Computed values

GeSi5N8 (space group Pm) was studied in PBE, where its unit cell volume equals 153.4 Å³ and its number of formula units Z equals 1.
Ba3As2O2Se6 (space group P-3m1, #164) was studied in B3LYP, where its unit cell volume equals 407.0 Å³ and its number of atoms in the cell equals 13.
Within PBEsol, Ta3Nb3C2N (space group P3) is found to have a unit cell volume of 121.4 Å³ and a number of atoms in the cell of 9.
portlandite Ca(OH)2 was studied in PBEsol, where its unit cell volume (Z = 1) equals 52.30 Å³ and its volume per atom equals 10.46 Å³.
TiIr5P (space group P4/mmm, #123) was studied in vdW-DF-C09, where its unit cell volume equals 100.2 Å³ and its number of formula units Z equals 1.
Cu3SbTe4 (space group I-42m, #121) was studied in PET-MAD-S 1.6 (machine-learned potential), where its unit cell volume (Z = 2) equals 448.6 Å³ and its volume per atom equals 28.04 Å³.
Within PBEsol, Pd5AuAl6 (space group P2/m, #10) is found to have a unit cell volume (12 atoms) of 172.3 Å³.
ZnTiSb2O6 (space group P1, #1) was studied in r2SCAN+rVV10, where its unit cell volume equals 134.7 Å³ and its number of atoms in the cell equals 10.
Within r2SCAN, Ge3MoO9 (space group P1, #1) is found to have a unit cell volume (Z = 1) of 156.5 Å³.
Within r2SCAN, Pb3ZrSn2O9 (space group P4/mmm, #123) is found to have a unit cell volume of 208.1 Å³ and a number of atoms in the cell of 15.
CrB4O6N (space group F-43m, #216) was studied in r2SCANh, where its unit cell volume equals 374.4 Å³, its number of formula units Z equals 4 and its volume per atom equals 7.800 Å³.
Within PET-OMAD-S+D3(BJ) (machine-learned potential), Cs2Pb2Cl3I3 (space group Pmm2, #25) is found to have a unit cell volume of 401.6 Å³ and a number of formula units Z of 1.
Within r2SCAN, MgHfRuRh (space group F-43m, #216) is found to have a unit cell volume (Z = 4) of 252.9 Å³ and a volume per atom of 15.80 Å³.
NaScCu2Cl6 (space group R-3, #148) was studied in HSE06, where its unit cell volume (hexagonal axes, Z = 3) equals 710.5 Å³ and its volume per atom equals 23.68 Å³.
AgAl2Te3I (space group Cm, #8) was studied in r2SCAN+rVV10, where its unit cell volume equals 459.3 Å³ and its number of formula units Z equals 2.
Within SG4, BaLuCuSe3 (space group Cmcm) is found to have a unit cell volume (24 atoms) of 577.2 Å³.